Computed values

r2SCAN+rVV10 run on KAg2SbBr8 [P-1] finished: conventional cell volume = 367.9 Å³, number of atoms in the cell = 12, volume per atom = 30.66 Å³
DFT (r2SCAN) run on Ti6C5 [C2/m] finished: conventional cell volume = 242.9 Å³, number of formula units Z = 2
DFT (r2SCAN) run on Sr2V2O7 [P-1] finished: conventional cell volume = 315.5 Å³, number of formula units Z = 2, volume per atom = 14.34 Å³
DFT (PBEsol) run on alpha-cristobalite SiO2 finished: conventional cell volume = 179.3 Å³, number of formula units Z = 4, volume per atom = 14.94 Å³
r2SCAN+rVV10 run on B19 TiPt [Pmma] finished: conventional cell volume = 61.07 Å³, number of formula units Z = 2
r2SCAN+U run on Fe6O5Cl8 [C2/m] finished: conventional cell volume = 804.5 Å³, number of atoms in the cell = 38, volume per atom = 21.17 Å³
DFT (r2SCAN) run on CrB-type CaSi finished: conventional cell volume (Z = 4) = 189.2 Å³
r2SCAN+D4 run on magnesite (MgCO3) [R-3c] finished: conventional cell volume (hexagonal axes) = 276.0 Å³, number of formula units Z = 6, volume per atom = 9.200 Å³
DFT (PBEsol) run on CrRu5 [Cmmm] finished: conventional cell volume = 157.0 Å³, number of formula units Z = 2
hybrid DFT (HSE06) run on MgBeZn2Se4 [C2] finished: conventional cell volume = 354.5 Å³, number of formula units Z = 2
DFT (r2SCAN) run on FePO4 [C222] finished: conventional cell volume = 3609 Å³, number of formula units Z = 24
r2SCAN+SOC run on Sn3Cu2AgS8 [R-3m] finished: conventional cell volume (hexagonal axes, 42 atoms) = 903.9 Å³
PBE+U run on BaMn2Sb2O8 [R-3] finished: conventional cell volume (hexagonal axes) = 607.2 Å³, number of formula units Z = 3
DFT (r2SCAN) run on KBC3F5 [P2_1/c] finished: conventional cell volume (80 atoms) = 1008 Å³
r2SCAN-L run on Al4SnSiSe2 [I-4] finished: conventional cell volume = 399.9 Å³, number of formula units Z = 2, volume per atom = 24.99 Å³
DFT (r2SCAN) run on RuVO4 [Cm] finished: conventional cell volume = 245.5 Å³, number of atoms in the cell = 24
DFT (PBEsol) run on Hf3H2S2 [R-3m] finished: conventional cell volume (hexagonal axes) = 274.5 Å³, number of formula units Z = 3
DFT (LDA) run on ScZn [Fd-3m] finished: conventional cell volume = 273.9 Å³, number of formula units Z = 8
DFT (r2SCAN) run on Ag2MgO2 [P-1] finished: conventional cell volume (Z = 16) = 1124 Å³
EAM (force field) run on Ag7Al3 [C2/m] finished: conventional cell volume (Z = 2) = 336.2 Å³
PET-OMat-S (machine-learned potential) run on HfZr2Pt4Ge4 [Immm] finished: conventional cell volume (Z = 2) = 384.3 Å³
MACE-MPA-0 (machine-learned potential) run on TaRhNi4 [F-43m] finished: conventional cell volume = 296.9 Å³, number of atoms in the cell = 24
DFT (r2SCAN) run on KNa3Ga4Te8 [P2_1] finished: conventional cell volume (32 atoms) = 1068 Å³, volume per atom = 33.38 Å³
r2SCAN+rVV10 run on Cs5AlH8 [I-4] finished: conventional cell volume (28 atoms) = 793.0 Å³